First-principles data

With DD-r2SCANH, we obtain for tetragonal BeF6 [#139] a computed band gap of 9.6 eV.
With LDA (VWN), we obtain for cubic FeSbV [#216] (2 GPa) a computed band gap of 0.3 eV.
Calculations on rock-salt SrSe [Fm-3m] with optB88-vdW yield a computed band gap of 2.2 eV. Experiment gives it a band gap of 3.81 eV (NaCl type, single crystal, 2 K, indirect, X conduction band to Gamma valence band).
With DFT-HSE06, we obtain for La4O4(SO4)S [C2] a computed band gap of 4.2 eV.